Calculated properties

Eu$_{2}$O$_{2}$S [P$\bar{3}$m1, no. 164]; HSE06; magnetic moment: 12.0 μB per formula unit
GaSbTi [P4/nmm, no. 129]; r2SCAN; magnetic moment: 0.5 μB per formula unit
copper cobalt tin selenide [C2, no. 5]; r2SCAN; magnetic moment: 0.00 μB per formula unit
Ca$_{2}$Ga$_{5}$Ni$_{3}$ [Ibam, no. 72]; r2SCAN (remark: the magnetic order is undecided); magnetic moment: 0.1 μB per formula unit
AlLa$_{2}$NiO$_{6}$ [R$\bar{3}$, no. 148]; r2SCAN (remark: another spin order may be lower); magnetic moment: 1.0 μB per formula unit
NiO$_{3}$Tc [R$\bar{3}$, no. 148]; r2SCAN+U (remark: the magnetic order is undecided); magnetic moment: 0.00 μB per formula unit
Cr2NbO5F [P1]; r2SCAN+rVV10; magnetic moment: 0.00 μB per formula unit
CuV2O6 [P-1]; HSEsol (remark: the magnetic order is undecided); magnetic moment: 1.00 μB per formula unit